Computed values

When a sheet of BiSbTe3 is calculated with LDA, the electron affinity is 4.52 eV.
We ran PBE+D3(BJ) on neutral antisite Te on the Se sublattice ($\mathrm{Te_{Se}}$) (site 1 of 2) in a sheet of Ga$_6$SSe$_3$Te$_2$ (36-atom cell) (remark: doubtful) and found that its electron affinity is 3.67 eV.
We ran GGA-PBE on AlGaO$_3$(0001) (R$\bar{3}$) (8.9 Å film) and found that its surface electron affinity is 3.07 eV.
When a two-dimensional crystal of ordered TiS$_{0.5}$Se$_{1.5}$ is calculated with GGA-PBE, the electron affinity is 5.64 eV.